Task: estimate the r²SCAN result for matlockite-type barium chlorofluoride (temp. 600 K).
Answer: heat-carrier mean free path (median) 6.6 nm, median velocity of the phonons responsible for heat conduction 1.9 km s⁻¹ and median lifetime of heat-carrying phonons 3.4 ps

Task: estimate the TASK result for GaFe2 (P-3m1).
Answer: electronic density of states near the Fermi level (within about 0.4 eV) 0.306 states/eV per atom, DOS spin polarization near EF -2.97 % and largest atomic spin magnetic moment 2.618 μ_B

Q: What does r2SCAN+rVV10 and HSE06 give for GdNO5H2 (P21)?
A: The highest polar LO phonon frequency is 3737 1/cm.

Q: What does GGA-PBEsol give for Li2CdSiS2Se2 (Pm)?
A: The E_f is -0.88 eV per atom.

Q: What does HSE06 + spin-orbit coupling give for electrons in Zn2SnO4 (P4122)?
A: The thermopower at 300 K for a doping level of 1e+18 cm⁻³ is -321 μV K⁻¹, the thermopower at 300 K for a doping level of 1e+19 cm⁻³ is -142 μV K⁻¹ and the thermopower at 300 K for a doping level of 1e+20 cm⁻³ is -38 μV K⁻¹.

Task: estimate the a dielectric-dependent hybrid + spin-orbit coupling result for the KNbO3/KSbO3 heterojunction, coherently strained to (001)-oriented SrTiO3 (remark: this method failed a lab check: barrier for electrons).
Answer: CBO (KSbO3 relative to KNbO3) -1.92 eV

Task: estimate the r2SCAN + spin-orbit coupling result for conduction electrons in Li2B10H10 (lithium decahydrodecaborate) (P6422).
Answer: thermopower at 600 K for a doping level of 1e+18 cm⁻³ -709 μV K⁻¹, thermopower at 600 K for a doping level of 1e+19 cm⁻³ -511 μV K⁻¹, thermopower at 600 K for a doping level of 1e+20 cm⁻³ -313 μV K⁻¹ and thermopower at 600 K for a doping level of 1e+21 cm⁻³ -118 μV K⁻¹

Q: What does r²SCAN give for the (110) surface of Sc5Ag4Zn (P4/mmm) (ending in Sc5Ag4Zn over Sc5Ag4Zn)?
A: The surface energy is 1.29 J m-2.